DFT results

When Ag<sub>3</sub>Au<sub>3</sub>In<sub>2</sub> [C2] (ε<sub>biax</sub> = +1% in the (001) plane) is calculated with GGA-PBEsol, the average in-plane stress (tensile positive) is 0.917 GPa.

We ran r²SCAN on monoclinic Ba<sub>2</sub>BiTaO<sub>6</sub> (biaxially strained by +3% in the (010) plane, cell otherwise fixed) and found that its average in-plane stress (tensile positive) is 8.159 GPa.